First-principles data

spinel MgRh2O4 (Fd-3m, no. 227) by TASK => calculated energy difference ΔE_g between the smallest direct and fundamental band gaps in TASK 0.00 eV
KNaMoF6 (P-31c) by r2SCAN+U => ΔE_f -2.94 eV per atom
Ga6AlAs7 (R3m) by r2SCAN => crystal density 5.05 g/cm³, energy relative to competing phases 0 meV per atom, cohesion energy 3.39 eV per atom
Tl2Bi2NpS6 (C2/m, no. 12) by r2SCAN+rVV10 => ΔE_f -0.85 eV per atom
Ba2GaSn2 (Amm2, no. 38) by r2SCAN => Ba 5p orbital occupancy per atom 6.0, mean energy of the filled barium 5p states measured from the Fermi level -13.89 eV, Ga 4s orbital occupancy per atom 1.3, mean energy of the filled gallium 4s states measured from the Fermi level -6.20 eV, Ga 4p orbital occupancy per atom 2.5, mean energy of the filled gallium 4p states measured from the Fermi level -2.48 eV
FeNiSi (Pnma, no. 62) by r2SCAN => bulk modulus 173 GPa
NbSn2S3Se3 (R3, no. 146) by r2SCAN+rVV10 => cell volume per atom 24.5 Å³ per atom
B2TeO6 (P21/c, no. 14) by r2SCAN => B–O nearest-neighbor distance 1.36 Å, Te–O nearest-neighbor distance 1.90 Å
La2YScO6 (P21/c, no. 14), hole carriers by HSE06 + spin-orbit coupling => absolute Seebeck coefficient S(T = 600 K) at doping level N = 1e+18 cm⁻³ 807 μV/K, absolute Seebeck coefficient S(T = 600 K) at doping level N = 1e+19 cm⁻³ 609 μV/K, absolute Seebeck coefficient S(T = 600 K) at doping level N = 1e+20 cm⁻³ 411 μV/K, absolute Seebeck coefficient S(T = 600 K) at doping level N = 1e+21 cm⁻³ 217 μV/K
NaLiNi(PO4)F (P21/c), at 300 K by r2SCAN+U => 50% thermal conductivity accumulation frequency 64 1/cm, 90% thermal conductivity accumulation frequency 199 1/cm
PtNi3Cu2Al4(11-20) slab (P3m1, no. 156), 4.0 Å slab by r2SCAN+rVV10 => vacuum work function 4.69 eV
I-42d ZnSiAs2(100) on P63mc ZnO(11-20) by r2SCAN+rVV10 with HSE06 band edges => band offset VBM(ZnSiAs2) − VBM(ZnO) 2.21 eV, band offset CBM(ZnSiAs2) − CBM(ZnO) 1.38 eV